C3GeSi4 in #215; WC; unit cell volume (Z = 1) 102.6 Å³; volume per atom 12.83 Å³
AlLaPtSi2 in #107; r2SCAN+D3(BJ)-ATM; unit cell volume (Z = 2) 188.5 Å³
CaLi2Na2P2 in #166; PET-OMAD-S (machine-learned potential); unit cell volume (hexagonal axes, 21 atoms) 402.7 Å³
Hf3TiO8 in P-43m; SevenNet-l3i5 (machine-learned potential); unit cell volume 130.5 Å³; number of formula units Z 1; volume per atom 10.87 Å³
AlC2GaMn4 in #187; DFT-r2SCAN; unit cell volume (8 atoms) 90.32 Å³
Cd2S3Sr in #71; DFT-PBEsol; unit cell volume (Z = 2) 262.9 Å³
CsCu3S2 in #164; DFT-PBE; unit cell volume (Z = 1) 171.8 Å³
O6Pb2RuZr in #87; SevenNet-0 (machine-learned potential); unit cell volume 271.0 Å³; number of atoms in the cell 20; volume per atom 13.55 Å³